Crystal	Symmetry	Theory	Rms displacement at 298 K (Ba, a) [Å]	Rms displacement at 298 K (Ba, b) [Å]	Rms displacement at 298 K (Ba, c) [Å]	Rms displacement at 298 K (Mg, a) [Å]	Rms displacement at 298 K (Mg, b) [Å]	Rms displacement at 298 K (Mg, c) [Å]
BaMg5Si3	Cmcm, no. 63	r2SCAN	0.110	0.148	0.111	0.110	0.103	0.127